DFT results

r²SCAN gives orthorhombic RhYSi2 in Cmcm, No. 63 a unit-cell volume (16 atoms) of 282.7 Å³ and a volume per atom of 17.67 Å³.
PBEsol gives B11 AuTi a volume of the unit cell of 65.59 Å³, a number of atoms in the cell of 4 and a volume per atom of 16.40 Å³.
PBEsol predicts that rhombohedral CdGePAs in R3m, No. 160 has a volume of the conventional unit cell (hexagonal axes) of 290.4 Å³, a number of atoms in the cell of 12 and a volume per atom of 24.20 Å³.
PBEsol gives B2 ZnY a unit cell volume of 43.67 Å³ and a number of atoms in the cell of 2.
HSE12+SOC predicts that half-Heusler CuMgSb in F-43m, No. 216 has a unit cell volume of 238.6 Å³, a number of formula units Z of 4 and a volume per atom of 19.88 Å³.
r²SCAN predicts that CsGaTe2 in Immm has a unit cell volume of 696.2 Å³ and a number of atoms in the cell of 16.
HSE06+D3(BJ) predicts that monoclinic SnIrS4 in P2/m, No. 10 has a unit-cell volume of 108.1 Å³, a number of atoms in the cell of 6 and a volume per atom of 18.02 Å³.
r²SCAN predicts that YCrB4-type AlHoB4 has a unit cell volume (Z = 4) of 241.7 Å³ and a volume per atom of 10.07 Å³.
r²SCAN predicts that hexagonal Al2Y in P6/mmm, No. 191 has a volume of the unit cell of 62.75 Å³, a number of atoms in the cell of 3 and a volume per atom of 20.92 Å³.
r²SCAN gives tetragonal Al2MnNb in P4/mmm, No. 123 a conventional cell volume (4 atoms) of 62.36 Å³.
PBE gives LiZrNbAg in Pmm2 a cell volume V of 146.3 Å³ and a number of atoms in the cell of 8.
r²SCAN-L predicts that cubic MoBaO3 has a unit cell volume (5 atoms) of 66.39 Å³ and a volume per atom of 13.28 Å³.